At the DFT-r2SCAN level, AgCdVO4 [Pnma] shows a unit-cell volume of 374.6 Å³ and a number of formula units Z of 4.
According to DFT-PBEsol, AgBiO2 [R-3m] has a unit-cell volume (hexagonal axes, Z = 3) of 217.7 Å³.
According to DFT-r2SCAN, Y12Co6Ni [Im-3] has a unit-cell volume (Z = 2) of 892.6 Å³ and a volume per atom of 23.49 Å³.
At the DFT-PBEsol level, BaPdZnSi [R3m] shows a unit-cell volume (hexagonal axes, Z = 3) of 273.7 Å³.
According to DFT-r2SCAN, NaLi2Au [Fm-3m] has a unit-cell volume of 284.3 Å³ and a number of formula units Z of 4.
At the DFT-r2SCAN level, SnGeO3 [C2/c] shows a unit-cell volume of 584.8 Å³ and a number of formula units Z of 8.
According to r2SCAN+rVV10, cubic CsSrBr3 [Pm-3m] has a unit-cell volume (5 atoms) of 206.8 Å³.
According to BEEF-vdW, InBiO4 [Cmcm] has a unit-cell volume (Z = 4) of 389.1 Å³.
At the SevenNet-0 (machine-learned potential) level, Na4SiCN4 [C2/m] (remark: doubtful) shows a unit-cell volume of 298.4 Å³ and a number of atoms in the cell of 20.
According to DFT-r2SCAN, Gd13Sc3O24 [R-3] has a unit-cell volume (hexagonal axes, 240 atoms) of 3598 Å³.
At the DFT-r2SCAN level, Ti2Ir [I4/mcm] shows a unit-cell volume of 203.8 Å³ and a number of atoms in the cell of 12.
At the CHGNet 0.3.0 (machine-learned potential) level, high-temperature LaBO3 shows a unit-cell volume (10 atoms) of 131.2 Å³.